Simulation summary

Q: What does r2SCANh give for Ba2CrRuO6 (P63mc)?
A: The band gap by r2SCANh is 1.80 eV and the excess of the least direct gap over the band gap by r2SCANh is 0.05 eV.

Task: estimate the r2SCANh result for Na2MgMn2P2F2 (P-3m1).
Answer: band gap by r2SCANh 2.04 eV and excess of the least direct gap over the band gap by r2SCANh 0.00 eV